[r2SCAN] Ti2GaN (P63/mmc), (10-11) surface, ending in half a plane of N over Ga: mean in-plane tensile surface stress = 1.3 N/m
[r2SCAN] TaRu (P4/mmm), (101) surface, ending in TaRu over TaRu: mean in-plane tensile surface stress = 3.3 N/m
[r2SCAN] Pt3Al(001) slab (I4/mcm), terminated by half a layer of Pt, with PtAl beneath: mean in-plane tensile surface stress = 1.3 N/m
[r2SCAN] AgPSe(011) slab (Pnma), AgP-terminated, with Se beneath: mean in-plane tensile surface stress = 1.1 N/m
[r2SCAN] Y6NiIn2 (P-62m), (10-10) surface, ending in Y over In: mean in-plane tensile surface stress = 0.3 N/m
[r2SCAN] BaIrSn3 (I4mm), (100) surface, ending in BaIrSn3 over BaIrSn3: mean in-plane tensile surface stress = 1.2 N/m
[r2SCAN] HfZrN2 (P63/mmc), (0001) surface, ending in half a plane of Zr over N: mean in-plane tensile surface stress = 0.2 N/m
[r2SCAN] Eu5Pb3(211) slab (I4/mcm), Eu-terminated, with Eu and Eu beneath: mean in-plane tensile surface stress = 0.9 N/m
[r2SCAN+rVV10] PrAs (Fm-3m), (110) surface, ending in half a plane of PrAs over PrAs: mean in-plane tensile surface stress = 0.5 N/m
[r2SCAN+rVV10] rock-salt EuS (Fm-3m), (110) surface, ending in EuS over EuS: mean in-plane tensile surface stress = 0.5 N/m
[r2SCAN] YMg2Ni9(01-12) slab (R-3m), terminated by 3 Ni, with Mg beneath: mean in-plane tensile surface stress = 1.4 N/m
[r2SCAN] orthorhombic MnAl6(001) slab, terminated by half a layer of Al, with Al beneath: mean in-plane tensile surface stress = 0.8 N/m